DFT results

We ran r2SCAN+U on MnPdF₆(10-11) surface (space group #148) (outermost layer a half layer of Mn, subsurface F) and found that its tensile surface stress averaged over directions is -0.8 N/m.
When CdMg2SeTe2 (space group I-4m2) is calculated with r²SCAN (remark: without LO-TO splitting), the highest zone-center phonon is 282 cm⁻¹.